Simulation summary

Q: What does DFT (r2SCAN) give for intermetallic TaFeCoAl (space group F-43m, #216)?
A: The plasma frequency is 3.76 eV, the rms Fermi velocity is 5.23 ×10⁵ m/s and the resistivity times mean free path is 18.5 ×10⁻¹⁶ Ω m².

Q: What does hybrid DFT (HSE06) give for cadmium replacing tin in cassiterite (SnO₂) (remark: further charges may be stable)?
A: The emission width at 300 K (electron capture at charge -1) is 0.52 eV.